orthorhombic intermetallic SrIrCu in Imma, no. 74 by r2SCAN → elastic constant (C11) 212 GPa, elastic constant (C12) 78.4 GPa, elastic constant (C13) 83.5 GPa, elastic constant (C22) 123 GPa, elastic constant (C23) 81.1 GPa, elastic constant (C33) 140 GPa
monoclinic RbVP<sub>2</sub>S<sub>7</sub> in C2, no. 5 by r2SCAN+rVV10 → elastic constant (C11) 82.1 GPa, elastic constant (C12) 15.8 GPa, elastic constant (C13) 11.4 GPa, elastic constant (C22) 53.6 GPa, elastic constant (C23) 7.7 GPa, elastic constant (C33) 29.5 GPa
rhombohedral iron cobalt gallium silicide Fe<sub>2</sub>Co<sub>4</sub>GaSi in R-3m, no. 166 by r2SCAN → elastic constant (C11) 404 GPa, elastic constant (C12) 145 GPa, elastic constant (C13) 117 GPa, elastic constant (C33) 431 GPa, elastic constant (C44) 102 GPa, elastic constant (C14) -38.6 GPa
monoclinic iron titanium telluride FeTi<sub>4</sub>Te<sub>8</sub> in C2/m, no. 12 by r2SCAN+rVV10 → elastic constant (C44) 34.8 GPa, elastic constant (C55) 34.8 GPa, elastic constant (C66) 35.8 GPa, elastic constant (C15) -0.2 GPa, elastic constant (C25) -8.7 GPa, elastic constant (C35) 6.9 GPa
orthorhombic barium zinc chloride BaZnCl<sub>4</sub> in Pbcn, no. 60 by r2SCAN+rVV10 → elastic constant (C11) 46.5 GPa, elastic constant (C12) 26.4 GPa, elastic constant (C13) 23.5 GPa, elastic constant (C22) 51.5 GPa, elastic constant (C23) 19.3 GPa, elastic constant (C33) 33.1 GPa
Ca2Mg(BO3)2 in C2/m by r2SCAN → elastic constant (C44) 9.5 GPa, elastic constant (C55) 66.1 GPa, elastic constant (C66) 70.8 GPa, elastic constant (C15) 26.9 GPa, elastic constant (C25) -4.9 GPa, elastic constant (C35) 1.1 GPa
monoclinic UO<sub>2</sub>(IO<sub>3</sub>)<sub>2</sub> in P2<sub>1</sub>/c, no. 14 by r2SCAN → elastic constant (C46) -10.7 GPa
hexagonal gadolinium rhodium silicide GdRh<sub>3</sub>Si<sub>2</sub> in P6/mmm, no. 191 by r2SCAN → elastic constant (C11) 324 GPa, elastic constant (C12) 86.5 GPa, elastic constant (C13) 126 GPa, elastic constant (C33) 382 GPa, elastic constant (C44) 97.3 GPa
monoclinic strontium cobalt oxide Sr<sub>6</sub>Co<sub>5</sub>O<sub>15</sub> in C2, no. 5 by r2SCAN+U → elastic constant (C11) 231 GPa, elastic constant (C12) 58.4 GPa, elastic constant (C13) 97.6 GPa, elastic constant (C22) 185 GPa, elastic constant (C23) 66.7 GPa, elastic constant (C33) 179 GPa
orthorhombic cobalt niobium sulfide CoNb<sub>2</sub>S<sub>4</sub> in Pnnm, no. 58 by r2SCAN → elastic constant (C11) 219 GPa, elastic constant (C12) 45.3 GPa, elastic constant (C13) 66.4 GPa, elastic constant (C22) 158 GPa, elastic constant (C23) 50.6 GPa, elastic constant (C33) 223 GPa
Ca2Co3Rh2B4 in Fmmm by r2SCAN → elastic constant (C11) 350 GPa, elastic constant (C12) 77.4 GPa, elastic constant (C13) 89.2 GPa, elastic constant (C22) 250 GPa, elastic constant (C23) 117 GPa, elastic constant (C33) 366 GPa
trigonal intermetallic W<sub>3</sub>Mn<sub>8</sub>Al in P3m1, no. 156 by r2SCAN → elastic constant (C11) 253 GPa, elastic constant (C12) 31.3 GPa, elastic constant (C13) 55.5 GPa, elastic constant (C33) 314 GPa, elastic constant (C44) 94.3 GPa, elastic constant (C14) 0.5 GPa
Ni4Cu2Si7 in C2/m by r2SCAN → elastic constant (C11) 244 GPa, elastic constant (C12) 89.5 GPa, elastic constant (C13) 114 GPa, elastic constant (C22) 321 GPa, elastic constant (C23) 112 GPa, elastic constant (C33) 287 GPa
MgC2S2O6F6 in R-3 by r2SCAN+rVV10 → elastic constant (C15) 0.6 GPa
orthorhombic lanthanum ruthenium phosphide La<sub>3</sub>Ru<sub>4</sub>P<sub>4</sub> in Immm, no. 71 by r2SCAN → elastic constant (C44) 45.3 GPa, elastic constant (C55) 53.3 GPa, elastic constant (C66) 78.4 GPa
orthorhombic intermetallic MnFe in Pmmn, no. 59 by r2SCAN → elastic constant (C44) 48.8 GPa, elastic constant (C55) 123 GPa, elastic constant (C66) 137 GPa
orthorhombic intermetallic La<sub>2</sub>Pd<sub>5</sub>Cu<sub>5</sub> in Pmmm, no. 47 by r2SCAN → elastic constant (C44) 42.9 GPa, elastic constant (C55) 49.2 GPa, elastic constant (C66) 44.4 GPa
rhombohedral yttrium nickel silicide Y<sub>2</sub>Ni<sub>3</sub>Si in R-3m, no. 166 by r2SCAN → elastic constant (C11) 230 GPa, elastic constant (C12) 66.5 GPa, elastic constant (C13) 84.8 GPa, elastic constant (C33) 213 GPa, elastic constant (C44) 43.0 GPa, elastic constant (C14) -4.8 GPa
orthorhombic intermetallic TiMo<sub>5</sub> in Cmmm, no. 65 by r2SCAN → elastic constant (C11) 383 GPa, elastic constant (C12) 149 GPa, elastic constant (C13) 207 GPa, elastic constant (C22) 429 GPa, elastic constant (C23) 148 GPa, elastic constant (C33) 383 GPa
monoclinic intermetallic La<sub>2</sub>Pt<sub>6</sub>Ga in C2/m, no. 12 by r2SCAN → elastic constant (C44) 30.8 GPa, elastic constant (C55) 40.8 GPa, elastic constant (C66) 64.5 GPa, elastic constant (C15) 5.9 GPa, elastic constant (C25) -7.0 GPa, elastic constant (C35) 9.4 GPa
ZnWO4 in P2/c by r2SCAN → elastic constant (C11) 243 GPa, elastic constant (C12) 111 GPa, elastic constant (C13) 125 GPa, elastic constant (C22) 215 GPa, elastic constant (C23) 120 GPa, elastic constant (C33) 301 GPa
NH4V(HPO3)2 in Cmc21 by r2SCAN+U+rVV10 and HSE06 → elastic constant (C44) 16.1 GPa, elastic constant (C55) 15.1 GPa, elastic constant (C66) 53.2 GPa
Y3AgAu2Zn2In in Amm2 by r2SCAN → elastic constant (C11) 101 GPa, elastic constant (C12) 78.4 GPa, elastic constant (C13) 77.8 GPa, elastic constant (C22) 130 GPa, elastic constant (C23) 63.7 GPa, elastic constant (C33) 129 GPa
Y3Al2Si2 in Immm by r2SCAN → elastic constant (C11) 185 GPa, elastic constant (C12) 57.6 GPa, elastic constant (C13) 39.7 GPa, elastic constant (C22) 115 GPa, elastic constant (C23) 40.4 GPa, elastic constant (C33) 185 GPa